DFT-HSE06 predicts that C6Br2F4 (space group P21/c) has a theoretical min. direct gap of 4.32 eV and a theoretical band gap in the presence of spin-orbit coupling of 4.32 eV.
DFT-r2SCAN predicts that monoclinic Sr2SiO4 has an average atomic basin volume of strontium from Bader analysis of 16.4 Å3, an average atomic basin volume of silicon from Bader analysis of 2.8 Å3 and an average atomic basin volume of oxygen from Bader analysis of 15.6 Å3.
PBEsol+DMFT at 600 K with U = 4.9 eV and a fixed double counting predicts that Cr6PdGa4 (space group P4/mmm) (u: 4.9, double counting: fixed, bands: pbesol, kelvin: 600) has a magnetic-ion contribution to the states at the poorer edge of the DMFT gap (0 if there is no gap or a wide band sets it) of 0.00 %.
r2SCAN+rVV10 predicts that CsRbTlSb (space group Imm2) has a formation energy relative to the convex hull of 11 meV atom⁻¹, an atomisation energy per atom of 2.14 eV per atom, a crystal density of 5.38 g/cm^3 and a formation enthalpy with spin-orbit coupling of -0.470 eV per atom.
r2SCAN+rVV10 gives Fd-3m ZnGa2O4(100) deposited on Fd-3m Si(100) a work of separation per unit area of 2.39 J m-2, a shortest nearest-neighbor distance across the interface of 1.66 Å and an interface dipole barrier of 1.09 eV.
DFT-r2SCAN gives AgAuF4 (space group Fddd) a vibrational free energy at 50 K of 42 meV atom⁻¹, a vibrational free energy at 100 K of 37 meV atom⁻¹, a vibrational free energy at 200 K of 18 meV atom⁻¹, a vibrational free energy at 298 K of -11 meV atom⁻¹, a vibrational free energy at 600 K of -140 meV atom⁻¹ and a vibrational free energy at 1000 K of -369 meV atom⁻¹.
r2SCAN+rVV10 gives InAs (300 K) a phonon thermal conductivity of 27 W/(m·K), a κ_lat without phonon-isotope scattering of 27 W/(m·K), a lattice thermal conductivity at a crystallite size of 100 nm of 8.2 W/(m·K), a phonon thermal diffusivity Dph of 19 mm²/s, a heat capacity at constant volume (Cv) of 1.40 MJ/(m³ K) and a heat-capacity-weighted anharmonic phonon linewidth as a percentage of frequency of 0.97. Measurements on InAs (F-43m) find a thermal conductivity of 26 W/(m K) (zincblende).
AK13 predicts that the point defect Cl_O (site 1 of 3) in IrS2O8 (space group C2/m) (site fraction 1/24) has a total spin magnetic moment of the cell of 2 μB and a highest spin magnetic moment among all atomic sites of 0.624 μB.
DFT-r2SCAN predicts that YVS3 (space group Pnma) has a C44 of 31.5 GPa, a C55 of 37.6 GPa and a C66 of 63.6 GPa.
DFT-r2SCAN gives Sr2As2O7 (space group C2/m) a theoretical band gap of 4.32 eV.
DFT-r2SCAN gives PdGeS (space group Pca21) an effective hole mass parallel to a of 0.35 m0, a hole effective mass along the b axis of 0.37 m0 and a mh* along c of 0.70 m0.
r2SCAN+rVV10 gives monolayer BiOI on Pt(111) an ideal work of separation (unrelaxed) of 0.623 J m-2, an interlayer distance of 2.76 Å, a work function Φ of the contact of 5.83 eV and a VL shift on addition of the two-dimensional layer of -1.17 eV.
DFT-r2SCAN predicts that LaPdPtIn2 (space group P4/nmm) has a number of 5d electrons per platinum atom in filled states of 9.0, an EF-referenced center of mass of the occupied Pt 5d partial DOS of -3.20 eV, a number of 5s electrons per indium atom in filled states of 1.2, an EF-referenced center of mass of the occupied In 5s partial DOS of -5.87 eV, a number of 5p electrons per indium atom in filled states of 2.1 and an EF-referenced center of mass of the occupied In 5p partial DOS of -2.70 eV.
DFT-PBEsol gives LuFeC2 (space group P4/nmm) a theoretical band gap of 0.00 eV.
r2SCAN+rVV10 gives C4H8N4O2 (space group P-1) an electron band mass of 3.30 m0.
r2SCAN with HSE06 band edges gives the point defect H_i in bridgmanite (MgSiO3) (in the growth regime where the defect forms most readily) a defect formation energy at the valence band maximum (q = +1) of -1.49 eV, a defect formation energy at the valence band maximum (q = 0) of 5.39 eV and a defect formation energy at the valence band maximum (q = -1) of 10.56 eV.
r2SCAN + SOC gives C4H9NaO7 (space group P-1) a spin splitting ΔEVB of 0.00 meV, a coefficient α of the SOC-induced valence-band spin splitting of 0.00 eV Å, a conduction-band spin splitting Δc of 0.00 meV and a CB spin-splitting coefficient α of 0.00 eV Å.
DFT-r2SCAN gives the (010) CaV4O6 surface (space group Cmcm) (terminated by 2 O, with O beneath) a local moment on the vanadium atoms nearest the surface of 1.48 μB.
r2SCAN+D3(BJ) predicts that the neutral point defect Cd_Mg in MgCd3Sn2O8 (space group Pm) (56-atom cell, μi = μi(pure element)) has an E_form of 3.14 eV.
DFT-r2SCAN gives Ag4ZnGa5 (space group C2/m) an average net Bader charge per Ag atom of -0.18 e, an average net Bader charge per Zn atom of 0.20 e and an average net Bader charge per Ga atom of 0.11 e.
r2SCAN+rVV10 predicts that Tl(NO3)3·3H2O (space group R-3) has a formation energy relative to the convex hull of 0.0 meV atom⁻¹, an atomisation energy per atom of 3.66 eV per atom, a crystal density of 3.52 g/cm^3 and a formation enthalpy with spin-orbit coupling of -0.700 eV per atom.
MS1 gives Sn3Si5 (space group P-43m) a formation energy per atom of 0.19 eV per atom.
HSE06 + SOC predicts that n-type conduction in BiCuSnS4 (space group Imma) has a thermoelectric power at 600 K and a carrier density of 1e+18 cm⁻³ of -176 μV/K, a thermoelectric power at 600 K and a carrier density of 1e+19 cm⁻³ of -205 μV/K and a thermoelectric power at 600 K and a carrier density of 1e+20 cm⁻³ of -105 μV/K.
r2SCAN+U+rVV10 predicts that Ti2IBr3 (space group Pmn21) has a monolayer thickness between outermost atomic centers of 3.28 Å, a strain ε of the layer when freed from the bulk of 0.0 %, an interlayer d-spacing of the bulk of 6.46 Å and a shortest distance between atoms in adjacent layers of 3.96 Å.